Computed values

Compound & Symmetry & Theory & Result \\
\hline
PdP$_{2}$ & Pa$\bar{3}$, #205 & DFT-r2SCAN & rms displacement along one axis at 0 K (Pd) 0.031 Å; rms displacement along one axis at 0 K (P) 0.043 Å \\
CrAsO4 & Imma & r²SCAN+U & rms displacement along one axis at 0 K (Cr) 0.037 Å; rms displacement along one axis at 0 K (As) 0.034 Å; rms displacement along one axis at 0 K (O) 0.056 Å \\
hexagonal Li$_{2}$O$_{2}$ & - & DFT-r2SCAN & rms displacement along one axis at 0 K (Li) 0.082 Å; rms displacement along one axis at 0 K (O) 0.059 Å \\
scotlandite (PbSO$_{3}$) & - & DFT-r2SCAN & rms displacement along one axis at 0 K (Pb) 0.040 Å; rms displacement along one axis at 0 K (S) 0.048 Å; rms displacement along one axis at 0 K (O) 0.068 Å \\